Simulation summary

We ran DFT-LDA on Co3Si5P (P-3m1) (compare: mixture) and found that its DFT-LDA bandgap Eg is 0.00 eV.